First-principles data

Within PBEsol, TlKCl$_2$ [P4/mmm] is found to have a unit cell volume (4 atoms) of 122.9 Å³.
BaLa2ZnS5 [I4/mcm] was studied in r2SCAN, where its cell volume equals 877.0 Å³ and its number of atoms in the cell equals 36.
CdK$_2$Br$_3$Cl [Cm] was studied in PET-OMAD-S (machine-learned potential), where its conventional cell volume equals 428.0 Å³ and its number of atoms in the cell equals 14.
SrMg2Zn2Ge2 [R-3m] was studied in r2SCAN, where its unit cell volume (hexagonal axes) equals 433.4 Å³ and its number of atoms in the cell equals 21.
CuCNS [P63mc] was studied in BEEF-vdW, where its unit cell volume (Z = 2) equals 144.9 Å³.
SrHSeBr [P6$_3$mc] was studied in r2SCANh, where its unit cell volume (Z = 2) equals 224.4 Å³.
Ti3TaMn4 [Pmmm] was studied in r2SCAN+rVV10, where its cell volume (Z = 1) equals 105.5 Å³.
FeMnSe$_2$ [P$\bar{4}$m2] was studied in LDA (remark: doubtful), where its volume of the conventional unit cell (4 atoms) equals 68.62 Å³.
Within r2SCAN, AlCuRu$_2$ [Fm$\bar{3}$m] is found to have a unit cell volume of 207.5 Å³, a number of formula units Z of 4 and a volume per atom of 12.97 Å³.
GeSiO4 [Cmmm] was studied in MACE-MPA-0 (machine-learned potential), where its unit cell volume equals 106.4 Å³, its number of formula units Z equals 2 and its volume per atom equals 8.870 Å³.
Pd4AuCu [P4/mmm] was studied in PBEsol, where its unit-cell volume equals 86.57 Å³ and its number of atoms in the cell equals 6.
La$_3$BSe$_6$ [Cmc2$_1$] was studied in r2SCAN+rVV10, where its conventional cell volume (Z = 4) equals 1109 Å³.